Computed values

Ca4BiTe2Br (I4/mmm)
functional: HSE06
unit cell volume (Z = 2): 520.0 Å³

SrAuLiSi2 (I-4m2)
functional: WC
unit cell volume: 191.4 Å³
number of formula units Z: 2
volume per atom: 19.14 Å³

Sr2CaO3 (P-3m1)
functional: PET-OMAD-S (machine-learned potential)
unit cell volume: 94.09 Å³
number of atoms in the cell: 6

C4MnNO5 (C2/c)
functional: rVV10
unit cell volume: 661.3 Å³
number of atoms in the cell: 44

anti-CdI2-type tungsten semicarbide
functional: PBEsol
unit cell volume (Z = 1): 37.00 Å³

Co3InC (Pm-3m)
functional: SOGGA
unit cell volume: 53.55 Å³
number of atoms in the cell: 5

Hg3STe2 (P6_3mc)
functional: LDA
unit cell volume: 369.0 Å³
number of atoms in the cell: 12

CaFe4Al8 (I4/mmm)
functional: r2SCAN
unit cell volume: 385.3 Å³
number of atoms in the cell: 26
volume per atom: 14.82 Å³

Tb3Co2Ge4 (C2/m)
functional: r2SCAN
unit cell volume: 339.7 Å³
number of atoms in the cell: 18

Li2NiO2 (Immm)
functional: MACE-MPA-0 (machine-learned potential)
remark: doubtful: it relaxed to a cell whose proportions differ from the given one's by over 8%
unit cell volume (10 atoms): 105.0 Å³

ThIr2Si2 (P4/nmm)
functional: r2SCAN
unit cell volume (10 atoms): 173.4 Å³
volume per atom: 17.34 Å³

Al2(CN2)3 (R-3c)
functional: r2SCAN
unit cell volume (hexagonal axes, Z = 6): 700.9 Å³

Au2CuSn3 (C2/m)
functional: PBEsol
unit cell volume (24 atoms): 506.1 Å³
volume per atom: 21.09 Å³

rock-salt strontium sulphide
functional: PBE
unit cell volume: 223.0 Å³
number of atoms in the cell: 8

HfSnZr2O6S2 (Fmm2)
functional: SevenNet-0 (machine-learned potential)
remark: doubtful: it relaxed to a cell whose proportions differ from the given one's by over 8%
unit cell volume: 755.8 Å³
number of formula units Z: 4

LaPdSi (P-6m2)
functional: PET-MAD-S 1.6 (machine-learned potential)
unit cell volume (Z = 1): 66.86 Å³
volume per atom: 22.29 Å³

rutile iridium dioxide
functional: vdW-DF3-opt2
unit cell volume: 64.20 Å³
number of formula units Z: 2

Bi6MgO8(SO4)2 (C2)
functional: r2SCAN
unit cell volume: 729.0 Å³
number of atoms in the cell: 50
volume per atom: 14.58 Å³

Co3Si (Cmcm)
functional: PET-OMat-S (machine-learned potential)
unit cell volume: 171.4 Å³
number of formula units Z: 4
volume per atom: 10.71 Å³

Cd3Zn2SeTe4 (Imm2)
functional: Stillinger-Weber (force field)
unit cell volume (20 atoms): 607.6 Å³

hexagonal lithium tetrahydroborate (P6_3mc)
functional: r2SCAN
unit cell volume (12 atoms): 109.7 Å³

BaCa4Mg (P4/mmm)
functional: SevenNet-0 (machine-learned potential)
unit cell volume (6 atoms): 253.1 Å³

Rb3CdH5 (I4/mcm)
functional: r2SCAN
unit cell volume (36 atoms): 768.9 Å³

PdAuF4 (C2/c)
functional: r2SCAN
unit cell volume (24 atoms): 384.5 Å³

cubic cesium zirconium iodide
functional: r²SCAN+rVV10
unit cell volume: 1560 Å³
number of formula units Z: 4
volume per atom: 43.33 Å³

CaYCuZn (F-43m)
functional: HSEsol
unit cell volume (16 atoms): 352.0 Å³
volume per atom: 22.00 Å³

TaNb7Pt4 (I4mm)
functional: r²SCAN+SOC
unit cell volume: 412.8 Å³
number of formula units Z: 2
volume per atom: 17.20 Å³

Na2La2SSe3 (P3m1)
functional: r2SCAN
unit cell volume (8 atoms): 228.2 Å³
volume per atom: 28.53 Å³

V4O5(PO4)2 (P1)
functional: r²SCAN+U
unit cell volume (Z = 1): 201.2 Å³

AlInN2 (Cm)
functional: PET-OMAD-S (machine-learned potential)
unit cell volume (24 atoms): 305.8 Å³
volume per atom: 12.74 Å³

Cs2Br2ClF3 (P3m1)
functional: SevenNet-l3i5+D3(BJ) (machine-learned potential)
remark: doubtful: it relaxed to a cell whose proportions differ from the given one's by over 8%
unit cell volume: 273.6 Å³
number of atoms in the cell: 8

HfSc3N4 (Pm-3m)
functional: PET-OMAD-S (machine-learned potential)
unit cell volume (8 atoms): 88.96 Å³
volume per atom: 11.12 Å³